DFT results

[r2SCAN+rVV10] PdSi(011) grown on InVO4(011): minimum distance across the interface d_min = 1.63 Å, interface dipole potential step ΔV = -1.17 eV
[r2SCAN+rVV10] In(110) grown on Mg3NF3(100), coincidence cell 2: minimum distance across the interface d_min = 2.45 Å, interface dipole potential step ΔV = 1.41 eV
[r2SCAN+rVV10] Pd2Si(11-21) grown on YScO3(110): minimum distance across the interface d_min = 1.66 Å, interface dipole potential step ΔV = 2.44 eV
[r2SCAN+rVV10] P-4m2 AlInAs2(001) [zincblende (100)] on F-43m InP(100), fit 2: closest atomic contact across the interface = 2.41 Å
[r2SCAN+rVV10] ZrRu(110) grown on LaCuO2(01-12): minimum distance across the interface d_min = 2.04 Å, interface dipole potential step ΔV = 1.72 eV
[r2SCAN+rVV10] RuAl(110) grown on VFeSb(110): minimum distance across the interface d_min = 2.47 Å, interface dipole potential step ΔV = 0.582 eV
[r2SCAN+rVV10] P3221 SiO2(10-10) on Pnma SrCaGe(001): minimum distance across the interface d_min = 2.28 Å
[r2SCAN+rVV10] Mo2B(001) grown on La2TiO5(100): minimum distance across the interface d_min = 2.03 Å, interface dipole potential step ΔV = 2.36 eV
[r2SCAN+rVV10] TiC(100) grown on Ge(100): minimum distance across the interface d_min = 1.99 Å, interface dipole potential step ΔV = 0.243 eV
[r2SCAN+rVV10] ScSi(010) grown on RbHgF3(110): minimum distance across the interface d_min = 1.93 Å, interface dipole potential step ΔV = -2.43 eV
[r2SCAN+rVV10] YAg(100) grown on AlGaAs2(001) [zincblende (100)]: minimum distance across the interface d_min = 2.77 Å, interface dipole potential step ΔV = -0.71 eV
[r2SCAN+rVV10] BaHBr(001) grown on Cu3NbS4(110): minimum distance across the interface d_min = 2.31 Å
[r2SCAN+rVV10] Ti2GaC(0001) grown on BiOI(001): minimum distance across the interface d_min = 2.70 Å
[r2SCAN+rVV10] Cu(111) grown on TmN(100), coincidence cell 2: minimum distance across the interface d_min = 2.05 Å, interface dipole potential step ΔV = 2.10 eV
[r2SCAN+rVV10] TiC(100) grown on tetragonal ZrO2(100): minimum distance across the interface d_min = 1.98 Å, interface dipole potential step ΔV = 0.83 eV
[r2SCAN+rVV10] δ-NbN(100) grown on BeS(100): minimum distance across the interface d_min = 1.61 Å, interface dipole potential step ΔV = -0.94 eV
[r2SCAN+rVV10] Tb(0001) grown on CrSBr(001): minimum distance across the interface d_min = 2.93 Å, interface dipole potential step ΔV = -2.11 eV
[r2SCAN+rVV10] Ni3P(110) grown on KH(100): minimum distance across the interface d_min = 1.60 Å, interface dipole potential step ΔV = 4.00 eV
[r2SCAN+rVV10] WSi2(001) grown on SrSb2O6(10-12): minimum distance across the interface d_min = 1.64 Å, interface dipole potential step ΔV = 0.14 eV